- B1 Be1 Li1 O3 [P1, #1]: r2SCAN total magnetic moment 0.00 μB per formula unit
- Mo1 N1 [P63/mmc, #194]: r2SCAN total magnetic moment 0.00 μB per formula unit
- Ag5 Ni1 Rh4 [P3m1, #156]: r²SCAN+rVV10 (remark: doubtful; another spin order may be lower) total magnetic moment 1.65 μB per formula unit
- Ge4 La3 N11 Ti2 [P4bm, #100]: HSE06 total magnetic moment 0.00 μB per formula unit